Calculated properties

| formula | space group | method | remark | total magnetization [μB per formula unit] |
|---|---|---|---|---|
| CaAgBi | F-43m | r²SCAN+rVV10 | - | 0.00 |
| magnesiocoulsonite (MgV2O4) | - | LDA | not the ground state | 3.24 |
| hexagonal PrAuSn | P63mc, No. 186 | optPBE-vdW | other calculations of this phase find no net moment | 2.17 |
| monoclinic Ba15SnO4F24 | Cm, No. 8 | PBE0 | - | 0.00 |
| monoclinic Ag2PbMnF8 | P2/m, No. 10 | r²SCAN+U | - | 0.00 |
| tetragonal CuFeSb | P4/nmm, No. 129 | PBEsol+SOC | - | 2.34 |
| triclinic FeMn3Pd3 | P1, No. 1 | r²SCAN | - | 0.00 |
| rhombohedral La3Mn2Sb3O14 | R-3m, No. 166 | r²SCAN+U | - | 0.00 |
| CoPt5 | Amm2 | r²SCAN | - | 0.00 |
| TmTe | Fm-3m | r²SCAN | 4f moments left out | 0.00 |
| tetragonal In4AsS3 | I4/mmm, No. 139 | r²SCAN | - | 0.00 |
| trigonal CdSb4Se7 | P-3m1, No. 164 | r²SCAN+rVV10 | - | 0.00 |
| tetragonal MnFe6PtN2 | P4/mmm, No. 123 | r²SCAN | - | 20.36 |
| rhombohedral Na2RuTaO6 | R3, No. 146 | r²SCAN | - | 0.00 |
| MgP4 | P21/c | r²SCAN+rVV10 | - | 0.00 |
| K2TcCl6 | Fm-3m | r²SCAN+rVV10 | - | 0.00 |
| rhombohedral MgZr3Te6 | R-3, No. 148 | r²SCAN | - | 0.00 |
| monoclinic AgCdInSe3 | Cc, No. 9 | r²SCAN+rVV10 | - | 0.00 |
| cubic Fe13Ge3 | Pm-3m, No. 221 | r²SCAN | - | 33.42 |
| orthorhombic Ni3Rh2 | Immm, No. 71 | r²SCAN | - | 4.46 |
| trigonal Y4O5 | P-3m1, No. 164 | r²SCAN | - | 0.00 |
| monoclinic Th4Ge3N2 | C2/m, No. 12 | r²SCAN+rVV10 | - | 0.00 |
| orthorhombic La2Pd4Cu3 | Cmce, No. 64 | r²SCAN | - | 0.00 |
| orthorhombic AcTc4Sn2 | Cmmm, No. 65 | r²SCAN | - | 0.00 |
| monoclinic Fe3Co2Pt | P2/m, No. 10 | revTPSS | another spin order may be lower | 12.12 |
| Ge7SiO16 | Cmmm | HSE06 | - | 0.00 |
| trigonal Y3SnSe2 | P-3m1, No. 164 | r²SCAN | - | 0.00 |
| tetragonal FeNiPdPt | I-4m2, No. 119 | r²SCAN | - | 4.89 |
| Na6SnAs | P321 | r²SCAN | - | 0.00 |
| FeCoNi2 | Pmm2 | LDA | another spin order may be lower | 5.40 |
| trigonal Ag7BiGe3O12 | P312, No. 149 | r²SCAN+rVV10 | - | 0.00 |
| hexagonal Ta3Se4 | P63/m, No. 176 | r²SCAN+rVV10 | - | 0.00 |